orthorhombic intermetallic Ta2Co3 [Fdd2]
functional: EAM (force field)
remark: doubtful: it relaxed to a cell whose proportions differ from the given one's by over 8%
unit-cell volume: 537.9 Å³
number of formula units Z: 8

orthorhombic tantalum silicide TaSi [Cmmm]
functional: PET-OMAD-S (machine-learned potential)
unit cell volume: 61.55 Å³
number of atoms in the cell: 4

monoclinic potassium thallium osmium oxide KTl2OsO6 [C2/m]
functional: rev-vdW-DF2
conventional cell volume: 374.0 Å³
number of atoms in the cell: 20

Ca3NSb [Pm-3m]
functional: r²SCAN
cell volume V (Z = 1): 114.8 Å³

orthorhombic sodium tantalum niobium oxide Na3TaNb2O9 [Amm2]
functional: MACE-MPA-0+D3(BJ) (machine-learned potential)
unit-cell volume (Z = 2): 381.5 Å³
volume per atom: 12.72 Å³

orthorhombic ruthenium germanide Ru7Ge4 [Imm2]
functional: MACE-MPA-0 (machine-learned potential)
unit cell volume (Z = 2): 319.3 Å³
volume per atom: 14.51 Å³

orthorhombic Cd5S2Te3 [Imm2]
functional: PBE0-1/3
conventional cell volume: 613.9 Å³
number of formula units Z: 2

MoSi2-type OsAl2
functional: r²SCAN-L
conventional cell volume: 83.04 Å³
number of formula units Z: 2
volume per atom: 13.84 Å³

tetragonal Ba2AlSbO6 [P4/mmm]
functional: r²SCAN
unit-cell volume: 128.5 Å³
number of formula units Z: 1

rhombohedral indium aluminum arsenide In3Al2As5 [R3m]
functional: PBEsol
cell volume V (hexagonal axes): 780.2 Å³
number of atoms in the cell: 30

rhombohedral magnesium vanadium oxide MgVO2 [R-3m]
functional: r²SCAN
cell volume V (hexagonal axes, 12 atoms): 114.4 Å³

NbTiSnS6 [P3m1]
functional: rev-vdW-DF2
cell volume V: 182.4 Å³
number of atoms in the cell: 9

orthorhombic ruthenium monosilicide [Immm]
functional: PBEsol
cell volume V: 105.2 Å³
number of atoms in the cell: 8
volume per atom: 13.16 Å³

rhombohedral titanium yttrium sulfide Ti2YS [R3m]
functional: r²SCAN+SOC
conventional cell volume (hexagonal axes): 245.2 Å³
number of formula units Z: 3

triclinic Ge12Si17P3 [P1]
functional: r²SCAN
unit cell volume: 669.4 Å³
number of formula units Z: 1

orthorhombic GaAlAsSb [Pmm2]
functional: MACE-MPA-0 (machine-learned potential)
cell volume (4 atoms): 106.2 Å³